Simulation summary

Formula  Symmetry  System  Theory  Remark  Result
Ga7BN8  Cm  antisite N on the Ga sublattice, crystallographic site 4b, atomic coordinates (0.27, 0.25, 0.51)  HSE06  further charges may be stable  relaxation energy (electron capture at charge +1) 0.70 eV; mean phonon energy (electron capture at charge +1) 73 meV; lower bound on the Huang Rhys factor (electron capture at charge +1) 9.6
pyrochlore bismuth platinate  -  antisite Bi on the Pt sublattice  r2SCAN with HSE06 band edges  -  relaxation energy (hole capture at charge -1) 0.26 eV; mean phonon energy (hole capture at charge -1) 42 meV; lower bound on the Huang Rhys factor (hole capture at charge -1) 6.1